Simulation summary

Formula	Symmetry	Functional	Result
SnAs2O4	P21/c	r2SCAN	C44 14.8 GPa; C55 10.5 GPa; C66 18.9 GPa; C15 -2.1 GPa; C25 4.8 GPa; C35 -2.5 GPa
FeNi4Cu2	C2/m	r2SCAN	C46 -1.1 GPa
monoclinic Ba2GaSn3	Cm	r2SCAN	C44 42.9 GPa; C55 26.2 GPa; C66 17.3 GPa; C15 -15.7 GPa; C25 4.6 GPa; C35 -2.2 GPa
orthorhombic Ir2In2B	Immm	r2SCAN	C44 41.7 GPa; C55 62.2 GPa; C66 80.3 GPa
cubic silicon(IV) oxide (SiO2)	I-43m	r2SCAN	C11 61.6 GPa; C12 -1.4 GPa; C44 20.2 GPa
cubic zinc hexafluorostannate (ZnSnF6)	Fm-3m	r2SCAN	C11 195 GPa; C12 40.2 GPa; C44 19.0 GPa
Ca3Pd4P4	Pmmm	r2SCAN	C44 57.8 GPa; C55 40.8 GPa; C66 41.8 GPa
orthorhombic TaNb2Sn	Ama2	r2SCAN	C11 285 GPa; C12 120 GPa; C13 124 GPa; C22 233 GPa; C23 181 GPa; C33 233 GPa
rhombohedral Rb8Tl11	R-3c	r2SCAN	C11 18.2 GPa; C12 5.9 GPa; C13 6.7 GPa; C33 19.3 GPa; C44 7.9 GPa; C14 -0.5 GPa
triclinic Ba7Ta3O15	P1	r2SCAN	C24 -1.2 GPa; C25 1.4 GPa; C26 1.5 GPa; C34 3.7 GPa; C35 1.0 GPa; C36 2.9 GPa
monoclinic ZnN4H8Te	P21	r2SCAN+rVV10	C44 5.2 GPa; C55 11.3 GPa; C66 9.0 GPa; C15 0.6 GPa; C25 -0.4 GPa; C35 -4.5 GPa
cubic AuRh2S4	Fd-3m	r2SCAN	C11 153 GPa; C12 106 GPa; C44 20.0 GPa